Computed values

At the r2SCAN level, CsLiMo3O10 in No. 62 shows a principal EFG component Vzz at the Cs site of -4.57 ×10²¹ V/m², a Cs-site field-gradient asymmetry parameter of 0.57, an absolute value of eQV_zz/h at the cesium nucleus of 0.379 MHz, a highest Cs NQR frequency of 0.078 MHz, a principal EFG component Vzz at the Li site of -0.15 ×10²¹ V/m² and a Li-site field-gradient asymmetry parameter of 0.35.